Simulation summary

Al4 Ni2 Pt1 Ru1 (R-3m, No. 166); r2SCAN meta-GGA; ε′(633 nm) -6.2; imaginary part of the dielectric function at 633 nm 11
C2 Se1 Te3 Y6 (C2/m, No. 12); r2SCAN meta-GGA; ε′(633 nm) 9.8; imaginary part of the dielectric function at 633 nm 7.2
Ni7 Pd1 (P-6m2, No. 187); r2SCAN meta-GGA; ε′(633 nm) -16; imaginary part of the dielectric function at 633 nm 21
C4 Nb1 Sc5 (C2/m, No. 12); r2SCAN meta-GGA; ε′(633 nm) -1.1; imaginary part of the dielectric function at 633 nm 15